First-principles data

Within r²SCAN with HSE06 band edges, the C_Ta defect in B-Ta2O5 (space group C2/c) is found to have a charge-state transition level (+3/+2) referenced to the VBM of 1.17 eV and a charge-state transition level (+3/+2) under the CBM of 3.53 eV. Within HSE06, Al on Si's site in GeSiS3 (space group P21/c) (remark: further charges may be stable) is found to have a charge-state transition level (0/-1) referenced to the VBM of 0.44 eV and a charge-state transition level (0/-1) under the CBM of 2.46 eV.